Simulation summary

| compound | space group | system | theory | result |
|---|---|---|---|---|
| Fe3 Ni1 | No. 71 | under 8 GPa pressure | BLYP | density of electronic states g(E) within roughly 0.2 eV on either side of the Fermi level 1.057 states/eV per atom; average electron speed at the Fermi level 2.674 10⁵ m/s; spin polarization P close to the Fermi level -40.05 %; largest local spin magnetic moment μ_spin 2.517 Bohr magnetons |
| Ca1 Cr2 O8 Y1 | No. 22 | - | r2SCAN+U shifted to the HSE06 gap | static refractive index n(0) 2.23; electronic dielectric constant 4.98; zero-frequency electronic birefringence Δn(0) 0.052; birefringence value (Δn) at λ = 589 nm 0.771; direct absorption onset at α = 1 μm⁻¹ 1.83 eV |
| SbAsTe3 | Pnma | - | r2SCAN+rVV10 | average electron effective mass 0.19 m₀ |
| langasite-type La₃Zn₃Ge₂SbO₁₄ | - | - | r²SCAN | number of electrons in occupied 5d states per La atom 1.1; occupied La 5d band centre relative to the VBM -2.68 eV; number of electrons in occupied 4f states per La atom 0.2; occupied La 4f band centre relative to the VBM -1.83 eV; number of electrons in occupied 3d states per Zn atom 9.9; occupied Zn 3d band centre relative to the VBM -3.86 eV |